Formula  Symmetry  Functional  Result
Mo₃Co₈Al  R3m  GGA-PBE  unit cell volume (hexagonal axes) 434.0 Å³; number of atoms in the cell 36
Sn₂Ge₆Se₆TeS  Imm2  r2SCAN meta-GGA  unit cell volume 782.5 Å³; number of formula units Z 2